AgAu5Si (P4/mmm) | r2SCAN | states at the Fermi level per eV per atom of its element (Ag 4d): 0.035 | states at the Fermi level per eV per atom of its element (Au 5d): 0.093 | states at the Fermi level per eV per atom of its element (Si 3p): 0.38
Cr3Si/AlSb(001) stack | r2SCAN | interface energy: 2.07 J/m²
PdAs2F8 (C2/m) | r2SCAN+rVV10 | nearest neighbours (As–F): 1.73 Å | nearest neighbours (Pd–F): 2.01 Å
Rb3SmP2S8 (P21) | r2SCAN+rVV10 and r2SCAN | strongest infrared line: 607 cm-1 | strongest infrared line's intensity: 595 km/mol | total infrared intensity: 3574 km/mol | highest polar longitudinal frequency: 627 cm-1